[PBEsol+DMFT] Co2Cu5 (C2/m): electronic heat capacity coefficient γ = 49.049 mJ/(mol K²)
[PBEsol+DMFT] Nb2Se (P4/nmm), nanosheet, number of layers: 1: electronic heat capacity coefficient γ = 5.415 mJ/(mol K²)
[PBEsol+DMFT] PtNi (R-3m), biaxially strained by -0.5% in the (11-20) plane: electronic heat capacity coefficient γ = 22.74 mJ/(mol K²) [observed: unstrained Pt0.5Ni0.5 (alloy, disordered fcc, Fm-3m): Sommerfeld coefficient 12.81 mJ/(mol K²) (polycrystal, disordered, low-temperature specific heat)]
[PBEsol+DMFT] PtCoAl (Pnma): electronic heat capacity coefficient γ = 17.679 mJ/(mol K²)
[PBEsol+DMFT] SrNiZnAl2 (I4mm): electronic heat capacity coefficient γ = 7.725 mJ/(mol K²)
[PBEsol+DMFT] HfNb3Co8Al4 (Pm-3m): electronic heat capacity coefficient γ = 106.86 mJ/(mol K²)
[PBEsol+DMFT] YTiSe (P4/nmm): electronic heat capacity coefficient γ = 14.967 mJ/(mol K²)
[PBEsol+DMFT] Pd2CoNiSb8 (P-1): electronic heat capacity coefficient γ = 13.57 mJ/(mol K²)
[PBEsol+DMFT] ε-TiO: electronic heat capacity coefficient γ = 0.522 mJ/(mol K²)
[PBEsol+DMFT] Mo3Pt3Co2 (Pmm2): electronic heat capacity coefficient γ = 46.536 mJ/(mol K²)
[PBEsol+DMFT] RuIr2 (P-3m1): electronic heat capacity coefficient γ = 7.323 mJ/(mol K²)
[PBEsol+DMFT] CoPtSi (P4/nmm), under uniaxial strain of -0.75% in the [001] direction: electronic heat capacity coefficient γ = 7.347 mJ/(mol K²)
[PBEsol+DMFT] Hf2V2CN3 (Cmmm): electronic heat capacity coefficient γ = 16.680 mJ/(mol K²)
[PBEsol+DMFT] Hf3VP4 (P3m1): electronic heat capacity coefficient γ = 20.064 mJ/(mol K²)
[PBEsol+DMFT] Ni6Se (R-3m): electronic heat capacity coefficient γ = 37.415 mJ/(mol K²)
[PBEsol+DMFT] Co3Al4 (10-11) (R-3m), 3.4 Å thick: electronic heat capacity coefficient γ = 48.706 mJ/(mol K²)
[PBEsol+DMFT] RuCu3Al5 (I-4m2): electronic heat capacity coefficient γ = 12.294 mJ/(mol K²)
[PBEsol+DMFT] Ta4W4CuRu (Cmmm): electronic heat capacity coefficient γ = 10.90 mJ/(mol K²)
[PBEsol+DMFT] Zr8Co2IrPt (P422), 1 + 1 superlattice: electronic heat capacity coefficient γ = 38.05 mJ/(mol K²)
[PBEsol+DMFT] SrCa2Cr3Ni3P6 (F222): electronic heat capacity coefficient γ = 30.01 mJ/(mol K²)
[PBEsol+DMFT] 1T-PdSe2 (P-3m1): electronic heat capacity coefficient γ = 3.024 mJ/(mol K²)
[PBEsol+DMFT] LaNiO2 (P4/mmm), biaxially strained by -0.8% in the (001) plane: electronic heat capacity coefficient γ = 20.980 mJ/(mol K²)
[PBEsol+DMFT] Nb2TiMo3 (Cmm2): electronic heat capacity coefficient γ = 18.330 mJ/(mol K²)
[PBEsol+DMFT] RuPt (11-20) (R-3m), 4.1 Å thick: electronic heat capacity coefficient γ = 13.064 mJ/(mol K²)